r2SCAN+rVV10 predicts that C₆H₄O₂NI in P2₁, monoclinic has a mean Bader atomic volume of carbon of 10.8 Å3, a mean Bader atomic volume of hydrogen of 6.0 Å3, a mean Bader atomic volume of oxygen of 15.4 Å3, a mean Bader atomic volume of nitrogen of 6.6 Å3 and a mean Bader atomic volume of iodine of 45.8 Å3.
HSE06 gives Cd₂SeTe in P3m1, trigonal (+2% equibiaxial strain in (112̄0)) an a of 4.539 Å, a c of 29.97 Å, a mass per unit volume of 5.466 g cm⁻³, a mean nearest-neighbor separation of 2.735 Å, a min. Se–1NN distance of 2.688 Å and a longest Se bond length in the first coordination shell of 2.744 Å.